Q: What does BEEF-vdW give for InSb (R-3m)?
A: The unit cell volume (hexagonal axes) is 180.2 Å³ and the number of atoms in the cell is 6.

Task: estimate the DFT-PBEsol result for η-N2Ti3.
Answer: unit cell volume (hexagonal axes) 167.6 Å³, number of formula units Z 3 and volume per atom 11.17 Å³